* Ni2 S1 Te1 in No. 115: PET-OMat-S (machine-learned potential) min. optical phonon freq. at Γ (imag. as negative) 70.69 cm^-1
* hexagonal perovskite Ba5Ta4O15: GGA-PBEsol min. optical phonon freq. at Γ (imag. as negative) 64.75 cm^-1, average ε∞ 4.848, polarization-averaged long-wavelength refractive index 2.202, birefringence (ne − no) -0.115
* Al1 Ga3 P2 Sb2 in No. 160, uniaxial strain ∥ [11-20]: -2.4%: r²SCAN min. optical phonon freq. at Γ (imag. as negative) 42.15 cm^-1
* WC-type ZrSe: HSE min. optical phonon freq. at Γ (imag. as negative) 238.4 cm^-1
* Zr3SSe5 in P3m1, at 2 GPa: rVV10 min. optical phonon freq. at Γ (imag. as negative) 27.84 cm^-1
* wurtzite AlP, (0001) biaxial strain, ε = +0.8%: r²SCAN min. optical phonon freq. at Γ (imag. as negative) 112.9 cm^-1, lattice thermal conductivity at 300 K, averaged over x, y and z 95.78 W/(m·K), κL (⊥ c, 300 K) 98.24 W/(m·K), lattice contribution to the c-axis thermal conductivity at 300 K 90.88 W/(m·K), average lattice thermal conductivity of the isotopically pure crystal at 300 K 95.78 W/(m·K) [observed: unstrained AlP (sphalerite, F-43m): thermal conductivity = 92 W/(m K) (300 K); unstrained AlP (zincblende, F-43m): thermal conductivity = 0.9 W/(cm K)]
* Mg1 Se2 Zn1 in No. 156: MACE-MPA-0 (machine-learned potential) min. optical phonon freq. at Γ (imag. as negative) 51.83 cm^-1
* Ag1 Cl1 O2 Sr2 in No. 166: GGA-PBEsol min. optical phonon freq. at Γ (imag. as negative) 54.35 cm^-1, average ε∞ 3.800, threshold energy for strong absorption (10 per micrometer) 3.244 eV, R at 589 nm 13.58 %, real refractive index (589 nm) 2.167, k at 589 nm 0.000
* Ba4SeTe3 in Cmmm: CAM-B3LYP min. optical phonon freq. at Γ (imag. as negative) 46.99 cm^-1
* C6H2F4 in No. 14, P = 2 GPa: HSE06+D3(BJ) min. optical phonon freq. at Γ (imag. as negative) 40.70 cm^-1
* Co1 Ni1 Sc2 Zn2 Zr2 in No. 107, P = 4 GPa: GGA-PBEsol min. optical phonon freq. at Γ (imag. as negative) 88.81 cm^-1
* Cd1 Cs2 P2 Rb2 in No. 166: GGA-PBEsol min. optical phonon freq. at Γ (imag. as negative) 33.18 cm^-1
* Ag1 O2 Pd1 in No. 47, (001) biaxial strain, ε = +1%: r²SCAN min. optical phonon freq. at Γ (imag. as negative) 114.1 cm^-1
* C1 Mo2 Si2 Sr1 in No. 123, sheared by +3.6% between the [100] and [001] axes: r²SCAN min. optical phonon freq. at Γ (imag. as negative) 136.4 cm^-1
* Ag1 Li1 Mg1 Te2 in No. 119: GGA-PBEsol min. optical phonon freq. at Γ (imag. as negative) -125.2 cm^-1
* Ti1 Zn2 Zr1 in No. 99: GGA-PBEsol min. optical phonon freq. at Γ (imag. as negative) 116.7 cm^-1, phonon-induced electrical resistivity parallel to the basal plane at 300 K 34.26 μΩ·cm, phonon contribution to the c-axis resistivity at 300 K 68.46 μΩ·cm, electron-phonon coupling parameter 0.642, electron mean free path λ (300 K) 3.650 nm
* Ag1 In1 S3 Zn1 in No. 8, in the AgCdInS3 lattice: GGA-PBEsol min. optical phonon freq. at Γ (imag. as negative) 46.82 cm^-1
* Ag1 Al1 Ta1 in No. 74: PET-OMat-S (machine-learned potential) min. optical phonon freq. at Γ (imag. as negative) 34.95 cm^-1
* Cu1 Ir1 Zr1 in No. 63, P = 10 GPa: SevenNet-0 (machine-learned potential) min. optical phonon freq. at Γ (imag. as negative) 66.66 cm^-1
* Ba2 Ge1 In3 in No. 166: GGA-PBEsol min. optical phonon freq. at Γ (imag. as negative) 48.65 cm^-1
* As2 In5 Sb3 in No. 44, (001) biaxial strain, ε = -4.5%: BEEF-vdW min. optical phonon freq. at Γ (imag. as negative) 24.86 cm^-1
* chalcopyrite AgGaSe2 in No. 122, uniaxial strain ∥ [110]: +2.4%, transverse dimensions constant: PET-OMAD-S+D3(BJ) (machine-learned potential) min. optical phonon freq. at Γ (imag. as negative) 20.28 cm^-1
* Al4 Bi4 Ga1 In1 P2 in No. 8: PET-OMat-S (machine-learned potential) min. optical phonon freq. at Γ (imag. as negative) 37.09 cm^-1
* infinite-layer LaNiO2: r²SCAN (remark: doubtful) min. optical phonon freq. at Γ (imag. as negative) 73.64 cm^-1
* C1 N2 Ru1 Ta2 in No. 6: GGA-PBEsol min. optical phonon freq. at Γ (imag. as negative) -42.35 cm^-1
* Ag1 Pd5 S1 in No. 123: GGA-PBEsol min. optical phonon freq. at Γ (imag. as negative) 77.49 cm^-1, phonon-induced electrical resistivity parallel to the basal plane at 300 K 16.94 μΩ·cm, phonon contribution to the c-axis resistivity at 300 K 14.13 μΩ·cm, electron-phonon coupling parameter 0.242, electron mean free path λ (300 K) 9.736 nm
* alpha-Ga4GeO8 in No. 12: GGA-PBEsol min. optical phonon freq. at Γ (imag. as negative) 105.1 cm^-1, average ε∞ 3.981, polarization-averaged long-wavelength refractive index 1.995
* monoclinic ZnMoO4, uniaxial strain ∥ [001]: -1.5%: GGA-PBEsol min. optical phonon freq. at Γ (imag. as negative) 91.89 cm^-1
* Cu2 S2 Si1 Te2 Zn1 in No. 5, (001) biaxial strain, ε = -1.5%: r²SCAN min. optical phonon freq. at Γ (imag. as negative) 67.03 cm^-1
* Si1 Sn1 in No. 166: r²SCAN (remark: metallic, and in good metals electrons carry most of the heat; the lattice part leaves out scattering by electrons, so may be too high) min. optical phonon freq. at Γ (imag. as negative) 61.57 cm^-1, κL (⊥ c, 300 K) 17.19 W/(m·K)
* Mg2SeTe in P3m1, at 1.5 GPa: PET-OMAD-S (machine-learned potential) min. optical phonon freq. at Γ (imag. as negative) 35.84 cm^-1, lattice thermal conductivity at 300 K, averaged over x, y and z 5.235 W/(m·K), κL (⊥ c, 300 K) 5.435 W/(m·K), lattice contribution to the c-axis thermal conductivity at 300 K 4.836 W/(m·K), average lattice thermal conductivity of the isotopically pure crystal at 300 K 5.382 W/(m·K)
* Cd1 Hg1 S3 Se1 Zn2 in No. 6, (001) biaxial strain, ε = -1.2%: r²SCAN min. optical phonon freq. at Γ (imag. as negative) 23.59 cm^-1